First-principles data

At the r2SCAN level, Li6Mg2Si3 (Immm) shows a unit cell volume (Z = 2) of 363.2 Å³.
According to r2SCAN, PmRhIn5 (P4/mmm) has a volume of the conventional unit cell (7 atoms) of 163.2 Å³.